{"compound": "InS", "space_group": "I4/mmm", "method": "DFT (r2SCAN)", "linear pressure coefficient of Eg [meV/GPa]": -25.9, "calculated dE_g/d ln V [eV]": 1.72, "calculated V(∂Eg^dir/∂V) [eV]": -4.49, "bulk modulus (K) [GPa]": 66.5}
{"compound": "CdIn4P4Se", "space_group": "R3m", "method": "r2SCAN+rVV10", "linear pressure coefficient of Eg [meV/GPa]": 74.9, "calculated dE_g/d ln V [eV]": -5.03, "calculated V(∂Eg^dir/∂V) [eV]": -5.03, "bulk modulus (K) [GPa]": 67.1}